Compound  Symmetry  Case  Theory  Lowest optical phonon at the zone centre (negative if imaginary) [cm⁻¹]
PdZn2 intermetallic  P-3m1  -  r2SCAN meta-GGA  93.83
BaO7Te2Zn  Ama2  biaxial ε∥ = -2%, (001) plane  MACE-MPA-0 (machine-learned potential)  40.37
tungsten manganese gallium carbide (WMnGaC)  P-6m2  -  PET-OMat-S (machine-learned potential)  62.47
molybdic anhydride-II  P21/m  -  rVV10  92.10